orthorhombic TaAg2CsTe3Se (Ama2) by PBEsol => bulk modulus B_0 18 GPa
tetragonal Mo2LaSrO8 (I-4) by r2SCAN+U shifted to the HSE06 gap => n_o(589 nm) 2.12, refractive index n in the crystallographic c direction at λ = 589 nm 1.96